r²SCAN gives GeTiZn$_{2}$ (space group P4/mmm) (remark: metallic, and in good metals electrons carry most of the heat) a κ$_{e}$ (Wiedemann–Franz, 300 K) of 74 W/(m K), a K/μ of 1.68, a longitudinal acoustic velocity of 5.45 km s⁻¹, a speed of sound (transverse waves) of 3.14 km s⁻¹, an average sound velocity of 3.49 km s⁻¹, a Debye temperature θ$_{D}$ of 424 K and a minimum lattice thermal conductivity of 1.1 W/(m K).